Simulation summary

When R-3 MnTiO3(10-14) on P21/m ZrS3(001) is calculated with r2SCAN+rVV10, the work of separation is 0.398 J/m², the shortest distance across is 2.81 Å and the interface dipole is 0.358 eV.
When Cs5AgCl4 (I4/mmm) (in the Cs5AgBr4 lattice) is calculated with GW (G0W0@r2SCAN), the calculated band gap is 3.77 eV.
We ran rMS-RPBEl on Y5Mo2O12 (C2/m) (+3% uniaxial strain along [100]) and found that its largest spin moment on one atom is 0.335 μB.
When a (001)-oriented surface of YReN3 (Pnma) is calculated with r2SCAN meta-GGA, the surface energy is 1.30 J/m².
When CsNi2CoO6 (P-31m) (temperature: 600, bands: hse06, carriers: electrons, doping: 19) is calculated with r2SCAN's bands fitted to HSE06's (with spin-orbit coupling), the band gap of the bands used, in HSE06 with spin-orbit coupling is 2.98 eV.
We ran r2SCAN meta-GGA on MgCd3Te4 (Amm2) and found that its Frohlich binding (hole) is 18 meV and its Frohlich binding (electron) is 8 meV.
When Ia-3 lutetium oxide (100) grown on F-43m gallium nitride (100) is calculated with r2SCAN+rVV10 with HSE06 band edges, the valence offset (film less substrate) is -1.75 eV and the conduction offset (film less substrate) is 0.96 eV.
When Au2GeSb (R-3m) is calculated with r2SCAN meta-GGA, the electrons per atom (filled shells, Sb 5s) is 1.9, the band centre from the Fermi level (filled shells, Sb 5s) is -9.21 eV, the electrons per atom (filled shells, Sb 5p) is 3.3 and the band centre from the Fermi level (filled shells, Sb 5p) is -3.54 eV.
We ran DD-r2SCANH on SrO2 (Immm) (at 5 GPa) and found that its calculated band gap is 6.06 eV.
We ran r2SCAN+U on NaV3O7 (C2) and found that its magnetisation is 0.17 T.
We ran r2SCAN+D3(BJ) on Pb_In (site 4 of 8) in In4TeSe2S (Pm) (1 in every 16 substituted) and found that its substitution energy is 1.37 eV.
We ran r2SCAN+U on MnSnO4 (Cmmm) (evaluated at temperature T = 300 K) and found that its median speed (heat carriers along the worst direction) is 3.1 km/s and its median lifetime (heat carriers along the worst direction) is 16 ps.
We ran r2SCAN meta-GGA on SnGe7 (P3m1) and found that its lattice constant a is 4.086 Å, its lattice constant c is 13.45 Å, its density is 5.354 g/cm³ and its mean distance to the nearest neighbour is 2.484 Å.
We ran HSE06 hybrid DFT on Sc3As2S (Immm) and found that its bulk modulus is 97 GPa.
When CaZnF4 (I41/amd) is calculated with r2SCAN meta-GGA, the bulk modulus is 73 GPa.
We ran G0W0@r2SCAN on Ti4Re3 (I4/mmm) (start: r²SCAN) and found that its lifetime of electrons at 2 eV by G0W0 is 9.8 fs, its inelastic mean free path of electrons at 2 eV by G0W0 is 3.6 nm, its lifetime of holes at 2 eV by G0W0 is 3.8 fs, its inelastic mean free path of holes at 2 eV by G0W0 is 1.0 nm and its inelastic mean free path of electrons at 5 eV by G0W0 is 0.7 nm.
When Ba7As4O (C2/m) is calculated with r2SCAN+rVV10, the mean Bader basin volume (Ba) is 30.9 Å³, the mean Bader basin volume (As) is 48.6 Å³ and the mean Bader basin volume (O) is 22.6 Å³.
We ran r2SCAN meta-GGA on AuInGa2O6 (Cm) and found that its volume is 12.4 Å³ per atom.
We ran r2SCAN meta-GGA on La2Al2Ge (Cmcm) and found that its bulk modulus is 67 GPa.
When Ba2TiMn3As4O2 (Fmmm) is calculated with DFT (PBEsol) (remark: not the ground state), the energy of mixing from BaTi2As2O and BaMn2As2O in the P4/mmm structure is -10.15 meV/atom, the Poisson's ratio (Hill average) is 0.267, the longitudinal speed of sound in a polycrystal is 4.557 km/s, the transverse speed of sound in a polycrystal is 2.569 km/s and the elastic Debye temperature is 324.5 K.
We ran r2SCAN meta-GGA on Ni5Si2 (C2/c) and found that its energy of formation is -0.39 eV per atom. In experiments on Ni5Si2 (P321), the formation enthalpy is -72 kcal/mol (298 K).
We ran rev-vdW-DF2 on Sc4S2TeSeCl4 (Cm) and found that its energy of formation is -1.95 eV per atom.
We ran HSE06 hybrid DFT on HgInF5 (Cmcm) and found that its calculated band gap is 3.86 eV.
When Ru2IrCuAl2 (F222) is calculated with HSE06 hybrid DFT, the lowest optical phonon at the zone centre (negative if imaginary) is -115.6 cm⁻¹.